DFT results

[r²SCAN] Ga2PdCaSi (Cmcm, No. 63): absorption of a small sphere in water (400 to 700 nm) = 15 μm²/μm³, absorption of a small sphere in water (700 to 1350 nm) = 5.7 μm²/μm³
[r2SCAN+D3(BJ)-ATM] TaLiSe3 (R3c, No. 161) (remark: doubtful): long-wavelength refractive index (mean over directions) = 3.882
[r²SCAN] Sr2Ca2In2N (I41/amd): permittivity at 633 nm (ε1) = 2.9, permittivity at 633 nm (ε2) = 15
[optPBE-vdW] Sn3TeSe5 (R3, No. 146): lowest optical phonon at the zone centre (negative if imaginary) = 50.91 cm⁻¹
[r²SCAN] SrAu2SnSe4 (I222): refractive indices for light polarised (along a) = 2.978, refractive indices for light polarised (along b) = 2.469, refractive indices for light polarised (along c) = 2.770
[r²SCAN] CuSrAs2 (Cmcm, No. 63): shear modulus = 29.8 GPa, Young's modulus = 78.1 GPa, Poisson ratio = 0.31, density = 5.90 g/cm³, hydrostatic bulk modulus = 69.3 GPa, universal anisotropy index = 0.94
[r2SCAN+SOC] LaSnF7 (P21/c), electrons: highest power factor over relaxation time (300 K) = 3.7 ×10¹⁰ W/(m K² s), highest power factor over relaxation time (600 K) = 8.1 ×10¹⁰ W/(m K² s), highest power factor over relaxation time (900 K) = 9.8 ×10¹⁰ W/(m K² s)
[r²SCAN] iron trialuminide (FeAl3) (P42/mnm, No. 136): electron density of states mass = 1.8 m_e, effective density of conduction states at 300 K = 5.9e+19 per cm³, distance to the next conduction band = 0.00 eV, hole mass = 0.61 m_e, hole density of states mass = 1.2 m_e, effective density of valence states at 300 K = 3.1e+19 per cm³
[r²SCAN] Ir2Rh2FeY2B4 (Fmmm, No. 69): electrons per atom (filled shells, Ir 5d) = 7.8, band centre from the Fermi level (filled shells, Ir 5d) = -3.66 eV, electrons per atom (filled shells, B 2p) = 2.5, band centre from the Fermi level (filled shells, B 2p) = -4.23 eV
[r2SCAN+rVV10] SnY4Te3 (I4/mmm, No. 139), (101) surface plane, YTe termination above YTe and YSn: work function = 2.82 eV
[AM05] NiAgTe2 (R-3m, No. 166): density of states within about 0.2 eV of the Fermi level = 0.573 states/eV per atom, mean Fermi velocity = 6.257 10⁵ m/s
[r2SCAN+U] ZrMn4Ag3O12 (Im-3, No. 204): electrons per atom (filled shells, O 2p) = 5.0, band centre from the Fermi level (filled shells, O 2p) = -4.19 eV